Compound; Space group; Functional; D(EF) [per eV per atom]
Au8Si; #139; r²SCAN; 0.33
BaAuGaGe2; #119; r²SCAN; 0.24
Na3CoMn3S8; #166; r²SCAN; 0.33
C15 Au2Pb; -; r²SCAN; 0.18